Crystal & Space group & Case & Theory & Remark & Surface formation energy [J m-2] & experimental value \\
\hline
monoclinic V2CuAl (001) surface & P2_1/m, no. 11 & terminated by CuAl over 2 V & DFT-r2SCAN & - & 1.45 & - \\
trigonal NiAgCu2In2 (11-20) surface & P3m1, no. 156 & 8.8 Å thin film & DFT-HSE06 & doubtful: it includes the strain energy of another functional's geometry & 0.96 & - \\
triclinic C14H26Cu2N4O10 (11-1) surface & P-1, no. 2 & terminated by H (out of HO) over O (out of HO) and H2O & r2SCAN+rVV10 & - & 0.21 & - \\
orthorhombic AgZn2GaS4 (100) surface & Pmn2_1, no. 31 & - & DFT-r2SCAN & - & 0.46 & - \\
cubic ZrCu2Zn (311) surface & Fm-3m, no. 225 & - & DFT-r2SCAN & - & 1.89 & - \\
orthorhombic germanium(II) selenide (201) surface & - & - & r2SCAN+rVV10 & - & 0.34 & - \\
monoclinic Ra4Al2O7 (100) surface & P2_1/c, no. 14 & - & DFT-r2SCAN & - & 0.55 & - \\
hexagonal CeCo4B (11-20) surface & P6/mmm, no. 191 & - & DFT-r2SCAN & - & 2.07 & - \\
cubic trigermanium tetranitride (211) surface & I-43d, no. 220 & - & DFT-r2SCAN & may be polar & 2.33 & - \\
monoclinic actinium sesquioxide (100) surface & C2/m, no. 12 & - & DFT-PBEsol & - & 0.80 & - \\
monoclinic Cs8(SH)4(SeH)3F (101) surface & Pm, no. 6 & - & r2SCAN+rVV10 & - & 0.21 & - \\
Na2BaMo2O8 & C2/c & (40-1) surface & DFT-r2SCAN & - & 0.32 & - \\
Ti6IrGa & Pm-3 & (321) surface & DFT (LDA) & - & 2.40 & - \\
α-calcium difluoride (111) surface & - & - & DFT-r2SCAN & - & 0.49 & surface energy = 0.45 J/m² (fluorite, single crystal, (111) face, cleavage) \\
tetragonal potassium tetrafluoroargentate (100) surface & I4/mcm, no. 140 & terminated by 2 F over KAg & DFT-r2SCAN & - & 0.23 & - \\
Mg10N & R-3m & (10-17) surface & DFT-r2SCAN & - & 0.77 & - \\
Sc2CoAl4Ge2 & I4/mmm & (001) surface, ending in Sc over Ge & DFT-r2SCAN & - & 1.02 & - \\
monoclinic MoGe2O6 (001) surface & C2/c, no. 15 & 5.3 Å thin film & DFT-r2SCAN & - & 0.47 & - \\
Lu2Sc4WN8 & Cm & (110) surface & DFT-r2SCAN & - & 1.17 & - \\
orthorhombic HfSnO4 (011) surface & Pmn2_1, no. 31 & - & DFT-r2SCAN & may be polar & 1.56 & - \\
orthorhombic nickel orthoarsenate (130) surface & - & - & r2SCAN+U & - & 1.19 & - \\
Y2RhSi2 & P4/mbm & (100) surface, 13.0 Å film & BLYP & doubtful: it includes the strain energy of another functional's geometry & 1.00 & - \\
orthorhombic Nb2WTiO8 (010) surface & Cmmm, no. 65 & 3.4 Å thin film & PET-OMat-S (machine-learned potential) & - & 0.85 & - \\
half-Heusler LiMgP (111) surface & - & - & DFT-r2SCAN & may be polar & 0.82 & - \\
tetragonal Cu4AlTe5 (110) surface & I-4, no. 82 & - & r2SCAN+rVV10 & - & 0.54 & - \\
monoclinic copper metagermanate (10-2) surface & P2_1/c, no. 14 & terminated by O over CuGeO & DFT-r2SCAN & - & 0.68 & - \\
tetragonal barium molybdate(VI) & - & (101) surface plane & r2SCAN+U & - & 0.54 & - \\
Li2NiMn(PO4)2 & P21/m & (101) surface & r2SCAN+U & - & 0.82 & - \\
rhombohedral RbPaN2 (10-14) surface & R-3m, no. 166 & - & DFT-r2SCAN & - & 0.63 & - \\
cubic CuAt (311) surface & F-43m, no. 216 & - & r2SCAN+rVV10 & perhaps lowered by a distortion & 0.29 & - \\
KCuTe & P-6m2 & (11-20) surface, 15.4 Å film & DFT-r2SCAN & - & 0.38 & - \\
orthorhombic dimanganese silicate (001) surface & Fddd, no. 70 & - & DFT-r2SCAN & - & 0.85 & - \\